First-principles data

formula, space group, functional, result
AgCuF4, P21/c, r2SCAN+U, unit cell volume 158.4 Å³; number of formula units Z 2
Cs2TiSnO4, Pmmn, DFT (r2SCAN), volume of the unit cell 342.4 Å³; number of atoms in the cell 16; volume per atom 21.40 Å³
AgIn3As2Se2, P-4m2, DFT-PBEsol, unit cell volume (Z = 1) 222.6 Å³; volume per atom 27.82 Å³
SiSe2 (silicon(IV) selenide), P21/c, r2SCAN+rVV10, conventional cell volume (Z = 8) 650.2 Å³
RbPbCl3 (rubidium lead trichloride), Pnma, r2SCAN+rVV10, unit-cell volume 594.8 Å³; number of formula units Z 4; volume per atom 29.74 Å³
MgO (magnesia), Fm-3m, DFT-PBEsol, unit-cell volume (Z = 4) 74.96 Å³; volume per atom 9.370 Å³
KVO3 (potassium vanadium trioxide), R-3, r2SCAN+U, "unit cell volume (hexagonal axes, 30 atoms) 406.5 Å³"
Hf3N2, R3m, DFT-PBEsol, unit-cell volume (hexagonal axes) 204.1 Å³; number of atoms in the cell 15
RuCo2PdSi8, P4/mmm, DFT-PBEsol, cell volume V (Z = 1) 165.3 Å³
C5Si7, Cm, DFT-PBEsol, volume of the conventional unit cell 298.1 Å³; number of formula units Z 2
Ga4As2O9, Pbam, DFT (r2SCAN), conventional cell volume (30 atoms) 369.3 Å³
InGa6As5Bi2, Imm2, DFT (r2SCAN), unit-cell volume (28 atoms) 727.8 Å³
ScZr2N, Cmmm, DFT-PBEsol, unit cell volume (Z = 2) 141.8 Å³
Y3PtIn3Si2, P-62m, DFT (r2SCAN), volume of the conventional unit cell (Z = 1) 195.1 Å³
TiTaNbN3, Pmm2, PET-MAD-S 1.6 (machine-learned potential), unit cell volume (Z = 2) 125.4 Å³; volume per atom 10.45 Å³
SiC, C2/m, PET-OMat-S (machine-learned potential), cell volume 353.3 Å³; number of formula units Z 16
InGaNAs, Pmm2, PET-OMat-S (machine-learned potential), unit cell volume (Z = 1) 77.87 Å³
Hf2ZrWC4, C2/m, PET-OMat-S (machine-learned potential), unit cell volume 191.9 Å³; number of atoms in the cell 16
Ba2TiSnO6, Amm2, MACE-MPA-0 (machine-learned potential), cell volume V (Z = 2) 281.6 Å³
Sc4Co3Ga, P4/mmm, SOGGA11, cell volume 137.2 Å³; number of atoms in the cell 8; volume per atom 17.15 Å³
ScVNiAl, F-43m, DFT-PBE, volume of the unit cell 244.0 Å³; number of atoms in the cell 16
Na3Sr3AsSb2, P-62m, hybrid DFT (HSE06), unit-cell volume 274.1 Å³; number of atoms in the cell 9
TaAlC2, R-3m, DFT-PBEsol, unit cell volume (hexagonal axes) 123.8 Å³; number of formula units Z 3
HfSi5N8, Pm, DFT-PBEsol, volume of the conventional unit cell (Z = 1) 159.9 Å³